DFT results

Calculations on tetragonal GdOs4Ta5 in P4/m with r2SCAN yield a volume of the unit cell of 170.4 Å³ and a number of formula units Z of 1.
Calculations on tetragonal Ga2In9Mg in P4/mmm with r2SCAN yield a volume of the unit cell of 291.7 Å³ and a number of atoms in the cell of 12.
Calculations on α-BaZn2As2 in Pnma with r2SCAN+rVV10 yield a volume of the unit cell of 456.0 Å³ and a number of formula units Z of 4.
Calculations on CuAu-type As2GaIn with PBEsol yield a volume of the unit cell of 101.6 Å³, a number of atoms in the cell of 4 and a volume per atom of 25.40 Å³.
With r2SCAN, we obtain for tetragonal AgCIrSr2 in P4/mmm a volume of the unit cell of 117.1 Å³, a number of formula units Z of 1 and a volume per atom of 23.41 Å³.
Calculations on ZrTiCoSi2 in I-4m2 with PBEsol yield a volume of the unit cell (10 atoms) of 149.6 Å³ and a volume per atom of 14.96 Å³.
Calculations on InAl2As3 in P3m1 with PBEsol yield a volume of the unit cell (Z = 2) of 294.7 Å³.
With r2SCAN, we obtain for tetragonal Mn4Si7 in P-4c2 a volume of the unit cell of 510.5 Å³ and a number of atoms in the cell of 44.
With r2SCAN, we obtain for orthorhombic NiPSc2 in Amm2 a volume of the unit cell of 133.5 Å³ and a number of formula units Z of 2.
Calculations on tetragonal Cd4SSeTe2 in I-42m with r2SCAN yield a volume of the unit cell of 495.4 Å³ and a number of formula units Z of 2.
Calculations on Nowotny–Juza lithium zinc nitride with r2SCANh yield a volume of the unit cell of 114.2 Å³ and a number of atoms in the cell of 12.
With PBEsol, we obtain for tetragonal CuI2Li in I-42d a volume of the unit cell of 460.5 Å³ and a number of formula units Z of 4.